[DFT (r2SCAN)] tetragonal BaZn2AlGe (No. 107): hull distance = 42 meV/atom, E_coh = 2.86 eV atom⁻¹, DOS at E_F = 0.32 per eV per atom, unrenormalised electronic heat capacity coefficient = 3.80 mJ/(mol K²), density ρ = 5.55 g cm⁻³